First-principles data

We ran hybrid DFT (HSE06) on KZrF5 (Immm) (-1.5% biaxial strain in the (001) plane, other dimensions held) and found that its calculated band gap is 8.32 eV.
We ran r2SCAN with HSE06 band edges on a vacant B site in barium zirconium borate (R3̄, rhombohedral) and found that its transition level above valence band (-1/-3) is 2.58 eV and its transition level below conduction band (-1/-3) is 3.47 eV.
We ran GW (G₀W₀@r2SCAN) on Ba₃In₄O₉ (R32, rhombohedral) and found that its calculated least direct gap is 3.43 eV, its quasiparticle weight at valence top is 0.76, its quasiparticle weight at conduction bottom is 0.83, its calculated band gap with spin-orbit coupling is 3.41 eV and its calculated least direct gap with spin-orbit coupling is 3.42 eV.
When a neutral Al vacancy (site 1 of 2) in MgLa12Al3 (P4/mmm) (32-atom cell, from the pure elements) is calculated with DFT (PBEsol), the formation energy is 2.51 eV.
We ran r2SCAN+U on CoU2O6 (P321) (at 300 K) and found that its lattice thermal conductivity within one 100 nm grain (a) is 2.9 W/(m K), its lattice thermal conductivity within one 100 nm grain (b) is 2.9 W/(m K) and its lattice thermal conductivity within one 100 nm grain (c) is 4.2 W/(m K).
When Zn₂Hg₂SSe₂Te (Pmm2, orthorhombic) is calculated with DFT (r2SCAN), the density is 6.681 g/cm³, the mean distance to the nearest neighbour is 2.500 Å, the lattice constant a is 4.191 Å, the lattice constant b is 8.382 Å, the lattice constant c is 6.011 Å and the mean distance from Hg to its 4 nearest neighbours is 2.677 Å.
We ran DFT (r2SCAN) on Ca2MgO3 (P-3m1) (at 300 K) and found that its lattice thermal conductivity within one 100 nm grain (a) is 8.2 W/(m K), its lattice thermal conductivity within one 100 nm grain (b) is 8.2 W/(m K) and its lattice thermal conductivity within one 100 nm grain (c) is 8.4 W/(m K).
We ran DFT (r2SCAN) on Mg₂Pt₆B (Fm3̄m, cubic) and found that its states at Fermi level with spin-orbit coupling is 0.46 per eV per atom and its cohesive energy with spin-orbit coupling is 5.16 eV/atom.
When MoPt₂GeSi₂ (Pmc2₁, orthorhombic) is calculated with DFT (r2SCAN), the elastic constant (C44) is 58.1 GPa, the elastic constant (C55) is 106 GPa and the elastic constant (C66) is 123 GPa.
When L12 CrPd₃ is calculated with DFT (PBEsol) (remark: not the ground state), the lowest optical phonon at the zone centre (negative if imaginary) is 149.1 cm⁻¹.
We ran hybrid DFT (HSE06) on Ru₂Co (C2/c, monoclinic) (remark: doubtful: the cell isn't fully relaxed) and found that its calculated band gap is 0.00 eV.
We ran hybrid DFT (HSE06) on ZnIn2SnO6 (R3) (+2.4% uniaxial strain along [0001], other dimensions held) and found that its calculated smallest direct gap is 2.871 eV.
We ran SevenNet-0 (machine-learned potential) on a neutral vacant Ta site (5-fold site) in Ta₂TiC₂Si (I4mm, tetragonal) (30-atom supercell, elemental reference states) (remark: doubtful: it relaxed to a cell whose proportions differ from the given one's by over 8%) and found that its formation energy is 5.16 eV.
We ran DFT (r2SCAN) on Ca₂Pd₅Cu₅ (Pmmm, orthorhombic) and found that its electrons per atom (filled shells, Pd 4d) is 9.6, its band centre from the Fermi level (filled shells, Pd 4d) is -2.68 eV, its electrons per atom (filled shells, Cu 3d) is 9.8 and its band centre from the Fermi level (filled shells, Cu 3d) is -2.54 eV.
When Ba2MnNbO6 (C2/c) (at 300 K) is calculated with r2SCAN+U, the lattice thermal conductivity within one 100 nm grain (a) is 4.0 W/(m K), the lattice thermal conductivity within one 100 nm grain (b) is 3.3 W/(m K) and the lattice thermal conductivity within one 100 nm grain (c) is 3.7 W/(m K).
When C₆H₄BrClO (P2₁/c, monoclinic) is calculated with r2SCAN+rVV10, the nearest neighbours (H–O) is 0.99 Å, the nearest neighbours (C–H) is 1.08 Å, the nearest neighbours (C–O) is 1.37 Å, the nearest neighbours (C–C) is 1.38 Å, the nearest neighbours (C–Cl) is 1.73 Å and the nearest neighbours (C–Br) is 1.89 Å.
When Ti₆AuC₄ (Cmcm, orthorhombic) is calculated with DFT (r2SCAN), the mean Bader charge (Ti) is 1.61 e, the mean Bader charge (Au) is -1.85 e and the mean Bader charge (C) is -1.95 e.
When Sr₂CaNi₉ (R3̄m, rhombohedral) is calculated with DFT (r2SCAN), the magnetisation is 0.21 T and the spin polarisation at Fermi level is -54 %.
We ran r2SCAN+rVV10 on MnS (R-3m) and found that its largest atomic moment is 4.01 μB, its magnetisation is 0.00 T and its lead of parallel spins over the best other order is -281.5 meV per magnetic atom. As measured, MnS (α, Fm-3m) has an ordered moment of 5 μB (for Mn, 4.2 K).
We ran DFT (r2SCAN) on La₂PdPt₄As₃ (P4̄m2, tetragonal) and found that its permittivity at 633 nm (ε1) is 4.9 and its permittivity at 633 nm (ε2) is 17.
When a complex of a vacant As site and a Si-on-Ga substitution in CuAu-type InGaAs₂ (ordered alloy phase) is calculated with hybrid DFT (HSE06), the net spin moment (charge +2) is 0 μB, the net spin moment (charge +1) is 1 μB and the net spin moment (charge 0) is 0 μB.
We ran PBEsol+DMFT on a Nb-on-Si substitution in copper(II) metasilicate (Pmma, orthorhombic) (dopant: Nb, 25%) (remark: not the ground state) and found that its largest lasting moment of a d shell in the paramagnet is 0.693 μB and its largest instantaneous moment of a d shell is 0.867 μB.
We ran DFT (r2SCAN) on a (100)-oriented Pt₆Ni₅Al surface (C2/m, monoclinic) (6.5 Å slab) (remark: doubtful: it includes the strain energy of another functional's geometry) and found that its surface energy is 1.73 J/m2.
When La4IrTe3 (P2/c) is calculated with r2SCAN+rVV10, the site moments (Ir) is -0.04 μB.
When Rh₆Zn₅Ga (Cmmm, orthorhombic) is calculated with DFT (r2SCAN), the wavelength (dip in reflectance) is 620 nm and the reflectance (dip in reflectance) is 45 %.
We ran r2SCAN+rVV10 on Li₂CaHfCl₈ (P1̄, triclinic) and found that its volume is 24.8 Å³/atom.
We ran hybrid DFT (HSE06) on a vacant K site in potassium hexahydroxyplumbate (R3̄, rhombohedral) (remark: further charges may be stable) and found that its transition level above valence band (0/-1) is 0.73 eV and its transition level below conduction band (0/-1) is 3.06 eV.
We ran r2SCAN+rVV10 on InGe₂SbTe₆ (R3, rhombohedral) and found that its volume is 32.1 Å³/atom.
We ran r2SCAN+rVV10 on Mg₃Ge₂O₅(OH)₄ (P31m, trigonal) and found that its electron effective mass is 0.50 m_e.
When Na₃In₃HfS₈ (R3̄m, rhombohedral) is calculated with r2SCAN + spin-orbit coupling, the valence spin splitting is 0.00 meV, the valence spin splitting coefficient α is 0.00 eV Å, the conduction spin splitting is 0.00 meV and the conduction spin splitting coefficient α is 0.00 eV Å.
We ran DFT (r2SCAN) on Tl₂HfTe₃O₁₂ (R3̄m, rhombohedral) and found that its distance to the next valence band is 0.00 eV.
When BaGeS₃ (P2₁/c, monoclinic) is calculated with Meep, on r2SCAN with the gap of HSE06, the wire-grid extinction ratio at 193 nm is 36.4 dB and the wire-grid transmittance at 193 nm is 20 %.